| Crystal | Space group | Method | Result |
|---|---|---|---|
| Zn7GaAl4 | P-3m1 | DFT-r2SCAN | cell volume 182.4 Å³; number of formula units Z 1 |
| MgFeOCl3 | P21/m | r²SCAN+U+rVV10 | unit-cell volume 235.0 Å³; number of formula units Z 2 |
| FeIr5 | Cm | MACE-MPA-0 (machine-learned potential) | unit cell volume 169.2 Å³; number of formula units Z 2 |
| WNbMo2 | P2/m | PET-OMAD-S (machine-learned potential) | conventional cell volume 63.62 Å³; number of atoms in the cell 4; volume per atom 15.91 Å³ |
| NbW2RuC4 | Cmm2 | HSE12s+SOC | cell volume V (Z = 2) 163.4 Å³; volume per atom 10.21 Å³ |
| MnCo2CuN | P4/mmm | DFT-HSE06 | unit cell volume 57.14 Å³; number of atoms in the cell 5; volume per atom 11.43 Å³ |
| ZrTiPt | P4/nmm | DFT-PBEsol | unit cell volume (Z = 2) 105.0 Å³ |
| WO3 (tungsten(VI) oxide) | P6_3 | DFT (LDA) | unit cell volume 91.53 Å³; number of atoms in the cell 8; volume per atom 11.44 Å³ |
| tetragonal lutetium pyrogermanate | - | DFT-HSE06 | unit-cell volume (44 atoms) 557.0 Å³ |
| Ge2SnN4 | Pm | DFT-PBEsol | unit cell volume 190.4 Å³; number of atoms in the cell 14 |
| Hf2MoHg | P4/mmm | DFT-r2SCAN | volume of the unit cell (Z = 1) 78.48 Å³ |
| Ni3O4 spinel | - | optB88-vdW+U | unit cell volume (Z = 8) 506.0 Å³ |